Simulation summary

We ran r2SCAN+rVV10 on GaBi (#69) and found that its unit cell volume (Z = 8) is 411.4 Å³.
We ran PET-OMat-S (machine-learned potential) on γ-Fe2SiO4 and found that its unit cell volume is 576.8 Å³, its number of formula units Z is 8 and its volume per atom is 10.30 Å³.
We ran r2SCAN+U+rVV10 on CuBe2Cl6 (#15) and found that its unit cell volume (Z = 4) is 785.2 Å³.
We ran r2SCAN on Ca2AgGa12 (#125) and found that its unit cell volume is 591.3 Å³ and its number of formula units Z is 2.
When SbPO4 (#11) is calculated with r2SCAN, the unit cell volume is 167.6 Å³ and the number of formula units Z is 2.
We ran r2SCAN on Cd6ZnTe7 (#160) and found that its unit cell volume (hexagonal axes) is 1440 Å³ and its number of formula units Z is 3.
We ran LDA on SiGe (#53) and found that its unit cell volume is 168.9 Å³, its number of atoms in the cell is 8 and its volume per atom is 21.11 Å³.
When TlGeSbBr6 (P312) is calculated with PBEsol, the unit cell volume (Z = 1) is 314.5 Å³.
When Hf3ZrCN3 (#38) is calculated with PBE, the unit cell volume (16 atoms) is 193.2 Å³.
When CaLa5Se8 (I-4) is calculated with r2SCAN+rVV10, the unit cell volume (Z = 2) is 738.4 Å³ and the volume per atom is 26.37 Å³.
We ran r2SCAN on CaY2Zn6 (#191) and found that its unit cell volume is 182.2 Å³ and its number of formula units Z is 1.
When Zn2GeS4 (#82) is calculated with r2SCAN, the unit cell volume is 289.2 Å³, the number of formula units Z is 2 and the volume per atom is 20.66 Å³.
We ran PBE+U on Li5FeF8 (Cmmm) and found that its unit cell volume is 292.0 Å³ and its number of formula units Z is 2.
We ran PBEsol on Hf4WC5 (#166) and found that its unit cell volume (hexagonal axes) is 352.2 Å³ and its number of atoms in the cell is 30.
We ran HSE06+D3 on K2NaBP2 (#12) and found that its unit cell volume is 606.2 Å³ and its number of formula units Z is 4.
When YNiSb (F-43m) is calculated with PBEsol, the unit cell volume is 246.5 Å³ and the number of formula units Z is 4.
When CoPd (#221) is calculated with revPBE, the unit cell volume (2 atoms) is 27.56 Å³.
We ran r2SCAN on Co2O3 (R-3c) and found that its unit cell volume (hexagonal axes, Z = 6) is 252.6 Å³.
We ran PBEsol on BaZrSi2O7 (#5) and found that its unit cell volume (Z = 2) is 294.9 Å³ and its volume per atom is 13.40 Å³.
We ran r2SCAN on Na2HfO3 (#12) and found that its unit cell volume is 293.5 Å³ and its number of atoms in the cell is 24.
When FeInHf2O6 (Pca21) is calculated with r2SCAN+U, the unit cell volume is 1010 Å³, the number of atoms in the cell is 80 and the volume per atom is 12.63 Å³.
When L12 Pt3Cd is calculated with r2SCAN, the unit cell volume (Z = 1) is 64.20 Å³ and the volume per atom is 16.05 Å³.
We ran r2SCAN+U on Ni2Sc2O5 (#147) and found that its unit cell volume (27 atoms) is 289.4 Å³.
When lanarkite-type Pb2MoO5 is calculated with HSE06, the unit cell volume (32 atoms) is 578.9 Å³.
We ran vdW-DF3-opt2 on HoAu2 (I4/mmm) and found that its unit cell volume is 121.9 Å³, its number of formula units Z is 2 and its volume per atom is 20.31 Å³.
When Fe2Pd8Sb (#12) is calculated with r2SCAN, the unit cell volume is 331.8 Å³ and the number of atoms in the cell is 22.
We ran r2SCAN+rVV10 on Fe2RuCl6 (#12) and found that its unit cell volume is 369.2 Å³ and its number of formula units Z is 2.
We ran HSE06 on CaCuP (P63/mmc) and found that its unit cell volume is 111.5 Å³ and its number of formula units Z is 2.
When AgHg2GaTe4 (#121) is calculated with r2SCAN+rVV10, the unit cell volume (16 atoms) is 518.1 Å³.
When RbBeF3 (#19) is calculated with r2SCAN, the unit cell volume is 320.0 Å³ and the number of atoms in the cell is 20.
When Ruddlesden-Popper Ca3Ti2O7 is calculated with HSE06, the unit cell volume (Z = 4) is 568.8 Å³.
When Ca4Mg5Sc (#123) is calculated with MACE-MPA-0 (machine-learned potential), the unit cell volume is 293.0 Å³, the number of formula units Z is 1 and the volume per atom is 29.30 Å³.